Computed values

According to r2SCAN+U, PuNiF₆ (R3̄, No. 148) has a magnitude of the Ni spin magnetic moment with spin-orbit coupling of 1.75 Bohr magnetons, a magnitude of the Pu spin magnetic moment with spin-orbit coupling of 3.34 Bohr magnetons and a total spin magnetic moment with spin-orbit coupling of 1.84 μB per formula unit.

According to r2SCAN+U, UAc₂KO₆ (Pnnm, No. 58) has a magnitude of the U spin magnetic moment with spin-orbit coupling of 0.82 Bohr magnetons and a total spin magnetic moment with spin-orbit coupling of 0.94 μB per formula unit.

At the r2SCAN level, RuMnZrHf (P4mm, No. 99) shows a magnitude of the Hf spin magnetic moment with spin-orbit coupling of 0.29 Bohr magnetons, a magnitude of the Zr spin magnetic moment with spin-orbit coupling of 0.39 Bohr magnetons, a magnitude of the Mn spin magnetic moment with spin-orbit coupling of 3.17 Bohr magnetons and a total spin magnetic moment with spin-orbit coupling of 1.92 μB per formula unit.

According to r2SCAN, NpPbF₆ (Fm3̄m, No. 225) has a magnitude of the Np spin magnetic moment with spin-orbit coupling of 2.45 Bohr magnetons and a total spin magnetic moment with spin-orbit coupling of 2.87 μB per formula unit.

According to r2SCAN+rVV10, PaOIBr (R3m, No. 160) has a magnitude of the Pa spin magnetic moment with spin-orbit coupling of 0.58 Bohr magnetons and a total spin magnetic moment with spin-orbit coupling of 0.94 μB per formula unit.

According to r2SCAN+rVV10, CoSrSb₂ (P2₁/m, No. 11) has a magnitude of the Co spin magnetic moment with spin-orbit coupling of 1.56 Bohr magnetons.

According to r2SCAN+rVV10, Tl4La3CeS8 (R-3m) has a magnitude of the Ce spin magnetic moment with spin-orbit coupling of 0.98 Bohr magnetons and a total spin magnetic moment with spin-orbit coupling of 0.99 μB per formula unit.

At the r2SCAN+rVV10 level, UPb₂Se₄ (Pbam, No. 55) shows a magnitude of the U spin magnetic moment with spin-orbit coupling of 1.88 Bohr magnetons and a total spin magnetic moment with spin-orbit coupling of 1.90 μB per formula unit.

According to r2SCAN, Al₆Fe₆Hf (Immm, No. 71) has a magnitude of the Hf spin magnetic moment with spin-orbit coupling of 0.18 Bohr magnetons, a magnitude of the Fe spin magnetic moment with spin-orbit coupling of 2.19 Bohr magnetons and a total spin magnetic moment with spin-orbit coupling of 11.94 μB per formula unit.

According to r2SCAN, FeSb₂O₆ (P4₂/mnm, No. 136) has a magnitude of the Fe spin magnetic moment with spin-orbit coupling of 3.55 Bohr magnetons and a total spin magnetic moment with spin-orbit coupling of 4.17 μB per formula unit.

At the r2SCAN+rVV10 level, C₁₄H₉O₁₀S₂Yb (P1̄, No. 2) shows a magnitude of the Yb spin magnetic moment with spin-orbit coupling of 0.88 Bohr magnetons.

At the r2SCAN+rVV10 level, PaLa₃K₄S₈ (R3̄m, No. 166) shows a magnitude of the Pa spin magnetic moment with spin-orbit coupling of 1.06 Bohr magnetons.